DFT results

With PET-MAD-S 1.6 (machine-learned potential), we obtain for a freestanding sheet of Pt3S2TeSe3 an enthalpy of mixing from the two-dimensional end members Pt3S2Se4 and Pt3S2Te4 of the same structure type of 4.808 meV atom⁻¹.